First-principles data

With r²SCAN+rVV10, we obtain for PdCuAg2Br6 (P1) a magnetic moment of 0.00 μB per formula unit. Calculations on CaSrF (P4/nmm) with DFT (r2SCAN) yield a net magnetic moment of 0.00 μB/formula unit.